Computed values

DFT (r2SCAN) run on tetragonal Ir2MnGa in P4/mmm, tetragonal finished: Mn-site μ_spin magnitude (incl. SOC) = 3.83 Bohr magnetons
r2SCAN+U run on Rb2NpO2Br4 in C2/m finished: Np-site μ_spin magnitude (incl. SOC) = 0.75 Bohr magnetons
r2SCAN+rVV10 run on hexagonal La3Y2Sb3 in P6_3/mcm, hexagonal finished: Y-site μ_spin magnitude (incl. SOC) = 0.32 Bohr magnetons
r2SCAN+U run on AgCuPtO4 in Imma finished: Ag-site μ_spin magnitude (incl. SOC) = 0.15 Bohr magnetons, Cu-site μ_spin magnitude (incl. SOC) = 0.55 Bohr magnetons
DFT (r2SCAN) run on rhombohedral Ca3NiPd2Pt6 in R-3m, rhombohedral finished: Ni-site μ_spin magnitude (incl. SOC) = 0.56 Bohr magnetons
DFT (r2SCAN) run on monoclinic K2Ca2IrO6 in C2/m, monoclinic finished: Ir-site μ_spin magnitude (incl. SOC) = 1.14 Bohr magnetons, O-site μ_spin magnitude (incl. SOC) = 0.17 Bohr magnetons
r2SCAN+U run on RbBaPuBr6 in P-31c finished: Pu-site μ_spin magnitude (incl. SOC) = 4.65 Bohr magnetons, net spin moment μS from a spin-orbit calculation = 4.86 μB per formula unit
DFT (r2SCAN) run on Co2Rh2Pt in C2/m finished: Co-site μ_spin magnitude (incl. SOC) = 2.21 Bohr magnetons, Rh-site μ_spin magnitude (incl. SOC) = 0.79 Bohr magnetons, Pt-site μ_spin magnitude (incl. SOC) = 0.35 Bohr magnetons, net spin moment μS from a spin-orbit calculation = 6.03 μB per formula unit
DFT (r2SCAN) run on KHg2F8 in P-1 finished: Hg-site μ_spin magnitude (incl. SOC) = 0.16 Bohr magnetons
r2SCAN+U run on TlUBr5 in C2/c finished: U-site μ_spin magnitude (incl. SOC) = 1.82 Bohr magnetons
r2SCAN+U run on monoclinic CaBiCrO5 in P2_1/c, monoclinic finished: Cr-site μ_spin magnitude (incl. SOC) = 0.78 Bohr magnetons, net spin moment μS from a spin-orbit calculation = 1.00 μB per formula unit
DFT (r2SCAN) run on rhombohedral CePtAl4Ge2 in R-3m, rhombohedral finished: Ce-site μ_spin magnitude (incl. SOC) = 0.99 Bohr magnetons